Computed values

When FePt4 [I4/m] is calculated with DFT (r2SCAN), the ⟨q_Bader⟩(Fe) is 0.99 e and the ⟨q_Bader⟩(Pt) is -0.25 e.